AlCdON [No. 29] was studied in HSE06, where its volume of the unit cell equals 203.2 Å³ and its number of formula units Z equals 4.